Calculated properties

At the r2SCAN level, Ti2ReIr [Cmcm] shows a net moment of 0.00 μB/formula unit.
According to r²SCAN+rVV10, HgC6 [P6/mmm, No. 191] has a net moment of 0.00 μB/formula unit.
According to r²SCAN+rVV10, InMn2CuTe4 [I-42m, No. 121] has a net moment of 0.00 μB/formula unit.
At the PBE level, Ba2Bi3 [Fmmm] shows a net moment of 0.00 μB/formula unit.
At the r2SCAN level, HfGeTe [P4/nmm, No. 129] shows a net moment of 0.00 μB/formula unit.
According to r2SCAN, Co4FeSc [F-43m, No. 216] has a net moment of 8.89 μB/formula unit.
At the r²SCAN+rVV10 level, ScCuS2 [P2/m, No. 10] shows a net moment of 0.00 μB/formula unit.
According to PBE+D3, ZnMn2As2 [P-3m1, No. 164] (remark: in its own antiferromagnetic order) has a net moment of 0.00 μB/formula unit.